{"formula": "pyroxene-type BiGaO3", "xc": "r2SCAN", "calculated min. direct gap (incl. SOC) [eV]": 2.28}